First-principles data

Task: estimate the DFT-r2SCAN result for Pd8Au2P (Immm).
Answer: energy above hull (E<sub>hull</sub>) 45 meV/atom, E<sub>coh</sub> 4.12 eV atom⁻¹, electronic DOS g(E<sub>F</sub>) 0.39 per eV per atom, band value of the electronic specific heat coefficient 10.0 mJ/(mol K²), calculated density 12.37 g/cm³ and formation energy with SOC -0.209 eV atom⁻¹

Task: estimate the DFT-r2SCAN result for CuNi<sub>5</sub>Si<sub>3</sub> (P6<sub>3</sub>/mcm).
Answer: energy above hull (E<sub>hull</sub>) 37 meV/atom, E<sub>coh</sub> 5.00 eV atom⁻¹, electronic DOS g(E<sub>F</sub>) 0.39 per eV per atom, band value of the electronic specific heat coefficient 8.37 mJ/(mol K²) and calculated density 7.53 g/cm³

Q: What does DFT-r2SCAN give for ordered Sr<sub>1.5</sub>Ca<sub>0.5</sub>Pt (C2/m)?
A: The energy above hull (E<sub>hull</sub>) is 22 meV/atom, the E<sub>coh</sub> is 3.86 eV atom⁻¹, the electronic DOS g(E<sub>F</sub>) is 0.33 per eV per atom, the band value of the electronic specific heat coefficient is 2.37 mJ/(mol K²), the calculated density is 5.54 g/cm³ and the formation energy with SOC is -0.678 eV atom⁻¹.

Q: What does DFT-r2SCAN give for Pd<sub>2</sub>BaSb<sub>2</sub> (P4/nmm)?
A: The energy above hull (E<sub>hull</sub>) is 0.0 meV/atom, the E<sub>coh</sub> is 3.93 eV atom⁻¹, the electronic DOS g(E<sub>F</sub>) is 0.51 per eV per atom, the band value of the electronic specific heat coefficient is 6.00 mJ/(mol K²), the calculated density is 8.03 g/cm³ and the formation energy with SOC is -0.862 eV atom⁻¹.